{"compound": "LiMnCl3", "space_group": "R-3", "method": "r²SCAN", "unit cell volume (hexagonal axes) [Å³]": 615.6, "number of atoms in the cell": 30}
{"compound": "antimony telluride", "space_group": "R-3m", "method": "SevenNet-0+D3(BJ) (machine-learned potential)", "unit cell volume (hexagonal axes) [Å³]": 470.2, "number of formula units Z": 3}
{"compound": "Ba4FeO5", "space_group": "P1", "method": "r2SCAN+U", "unit cell volume (10 atoms) [Å³]": 209.8}
{"compound": "Mg2Si5N8", "space_group": "P21", "method": "r²SCAN", "unit cell volume [Å³]": 344.1, "number of atoms in the cell": 30}
{"compound": "SrHgTe2", "space_group": "C2/m", "method": "r2SCAN+rVV10", "unit cell volume (Z = 2) [Å³]": 289.4, "volume per atom [Å³]": 36.18}
{"compound": "Ta3W", "space_group": "Immm", "method": "r²SCAN", "unit cell volume (8 atoms) [Å³]": 139.5}
{"compound": "Ca2MnGe2O8", "space_group": "P4bm", "method": "PBE+U", "unit cell volume (26 atoms) [Å³]": 370.2}
{"compound": "HfAuIn", "space_group": "Cmcm", "method": "TM", "unit cell volume [Å³]": 251.3, "number of atoms in the cell": 12}